Ti6AlSn in No. 25; r²SCAN; ρ 5.199 g/cm^3; mean distance to the closest neighbouring atom 2.789 Å; unit-cell parameter a 4.706 Å; cell length b 5.632 Å; unit-cell parameter c 5.217 Å; average nearest-neighbor distance at the 12-coordinate Al site 2.890 Å
CuSn3O4 in No. 107; r²SCAN+D3(BJ) (remark: not the ground state); ρ 5.979 g/cm^3; mean distance to the closest neighbouring atom 2.040 Å; unit-cell parameter a 5.349 Å; unit-cell parameter c 9.389 Å; average nearest-neighbor distance at the 4-coordinate Cu site 1.936 Å
Hf6N in No. 162; r²SCAN; ρ 13.15 g/cm^3; energy above the convex hull of competing phases 11 meV per atom; cohesion energy 6.80 eV per atom; density of states at the Fermi level 0.66 per eV per atom
TmCuMo2O8 in No. 13; HSE; ρ 6.34 g/cm^3; energy above the convex hull of competing phases 57 meV per atom
MgTiPdIn in P4mm; r²SCAN; ρ 6.697 g/cm^3; mean distance to the closest neighbouring atom 2.781 Å; unit-cell parameter a 3.116 Å; unit-cell parameter c 7.493 Å; average nearest-neighbor distance at the 12-coordinate Pd site 2.858 Å
TiWN2 in No. 194; r²SCAN; ρ 10.92 g/cm^3; cohesion energy 6.65 eV per atom; density of states at the Fermi level 0.31 per eV per atom
IrO(NO3)2 in No. 15; r²SCAN+rVV10; ρ 4.84 g/cm^3; energy above the convex hull of competing phases 62 meV per atom; cohesion energy 4.09 eV per atom; density of states at the Fermi level 0.09 per eV per atom
La3InN in No. 63; r²SCAN; ρ 6.59 g/cm^3; energy above the convex hull of competing phases 121 meV per atom; cohesion energy 4.71 eV per atom; density of states at the Fermi level 0.71 per eV per atom; vs experimental value: La3InN (cubic, Pm-3m): density = 6.821 g/cm³ (calculated from X-ray lattice parameter)